[MACE-MPA-0 (machine-learned potential)] trinickel aluminide (P-6m2): unit cell volume (4 atoms) = 46.69 Å³, volume per atom = 11.67 Å³
[HISS] Ru3Ge (P63/mmc): cell volume = 106.5 Å³, number of formula units Z = 2
[DFT-r2SCAN] Cu2CdSiTe4 (Ama2): cell volume V (32 atoms) = 899.9 Å³, volume per atom = 28.12 Å³
[DFT-r2SCAN] YNiTeO6 (P-31c): unit cell volume (Z = 2) = 216.5 Å³, volume per atom = 12.03 Å³